{"compound": "VCoPt intermetallic", "space_group": "Cmcm", "method": "r2SCAN + SOC", "orbital magnetic moment of cobalt with spins along the b axis [μ_B]": 0.075, "V orbital moment for magnetization along the c axis [μ_B]": -0.012}
{"compound": "Mn2TaSe6", "space_group": "C2/m", "method": "r2SCAN + SOC", "orbital magnetic moment of tantalum with spins along the b axis [μ_B]": -0.025}
{"compound": "Fe2Ni", "space_group": "P-3m1", "method": "r2SCAN + SOC", "Ni orbital moment for magnetization along the c axis [μ_B]": 0.047, "orbital moment μL of Ni for spins parallel to the a axis [μ_B]": 0.050}
{"compound": "Co4NiRhIr2 intermetallic", "space_group": "P4/mmm", "method": "r2SCAN + SOC", "Co orbital moment for magnetization along the c axis [μ_B]": 0.086, "orbital moment μL of Co for spins parallel to the a axis [μ_B]": 0.093}
{"compound": "tantalum iron ruthenium germanide (TaFeRuGe)", "space_group": "F-43m", "method": "r2SCAN + SOC", "Fe orbital moment for magnetization along the c axis [μ_B]": 0.050, "orbital moment μL of Fe for spins parallel to the a axis [μ_B]": 0.047}
{"compound": "TaV4Fe5 intermetallic", "space_group": "P4/mmm", "method": "r2SCAN + SOC", "Ta orbital moment for magnetization along the c axis [μ_B]": -0.004}
{"compound": "yttrium cobalt silicide (YCoSi)", "space_group": "Pnma", "method": "r2SCAN + SOC", "orbital moment μL of Co for spins parallel to the a axis [μ_B]": 0.046}
{"compound": "yttrium iron iridium boride (Y2Fe2Ir3B4)", "space_group": "Fmmm", "method": "r2SCAN + SOC", "Fe orbital moment for magnetization along the c axis [μ_B]": 0.051}